Na5MnF8 (sodium manganese fluoride) [C2/m] was studied in PBE+U, where its magnetic moment per formula unit equals 0.00 μB.